* AgLi2Br3 (Imm2, orthorhombic): r2SCAN+rVV10 4d-projected electron count per Ag site in the occupied bands 9.9, barycentre of the filled part of the Ag 4d band referenced to the valence band edge E_v -1.85 eV, 4p-projected electron count per Br site in the occupied bands 5.7, barycentre of the filled part of the Br 4p band referenced to the valence band edge E_v -2.17 eV
* CsH2PO3 (P2_1/c, monoclinic): r²SCAN 2p-projected electron count per O site in the occupied bands 5.1, barycentre of the filled part of the O 2p band referenced to the valence band edge E_v -2.04 eV